- ZrTe5 (Cmcm): r²SCAN+rVV10 Zr-site V_zz -3.57 ×10²¹ V/m², magnitude of C_Q(Zr) 15.2 MHz, highest Zr NQR frequency 4.54 MHz
- orthorhombic Ba3 P2 Pd2 (Immm, no. 71): r²SCAN+rVV10 elastic tensor component C44 18.7 GPa, elastic tensor component C55 12.8 GPa, elastic tensor component C66 17.7 GPa
- monoclinic Ba4 P1 Pt1 (P2/m, no. 10): r²SCAN+rVV10 minimum barium–platinum bond distance d_min 3.11 Å, minimum barium–phosphorus bond distance d_min 3.13 Å
- Fm-3m PbS(100) on P-4m2 InGaP2(100) [zincblende (110)]: r²SCAN+rVV10 with HSE06 band edges band offset VBM(film) − VBM(substrate) 0.266 eV
- triclinic Ba1 Co2 O14 P4 (P-1, no. 2): r²SCAN+U magnitude of C_Q(Co) 215 MHz, highest Co NQR frequency 45.7 MHz
- Ti3Pt4Bi4 (I-42m): r2SCAN electron DOS mass m_de 0.51 m_0, effective DOS N_c (T = 300 K) 9e+18 cm^-3, energy offset of the second conduction band from the first 0.27 eV, valence-band hole effective mass 0.68 m_0, effective hole mass for density of states calculations 1.9 m_0, effective density of states at the valence band edge at room temperature 6.8e+19 cm^-3
- ZnInAlTe4 (I-4): HSE06 computed bandgap energy 1.93 eV
- orthorhombic Mo1 Se4 W1 (Cmm2, no. 35), Se monovacancy (VSe), site 4e at 0 0.12 0.33: r²SCAN+rVV10 with HSE06 band edges (-/0) charge transition level above the VBM 0.93 eV, (-/0) charge transition level below the CBM 0.57 eV
- orthorhombic Au1 Cl2 Rb3 (Immm, no. 71): PBEsol formation energy -1.33 eV per atom
- orthorhombic Hf1 Pt3 Sn3 Zr2 (Amm2, no. 38): PET-OMAD-S (machine-learned potential) lowest zone-center optical phonon frequency (negative if imaginary) 35.85 cm-1
- amorphous Al40O60, Ba dopant on an Al site (BaAl), mean over sites: r2SCAN (remark: the same calculation in HSE06 failed its lab check; a learned potential made the glass) (-/0) charge transition level above the VBM 0.39 eV
- Mg2CdZnSe4 (I-42m): r²SCAN+rVV10 D_calc 4.39 g/cm3, energy relative to the most stable decomposition products 20 meV/atom, cohesive energy of the solid 3.29 eV per atom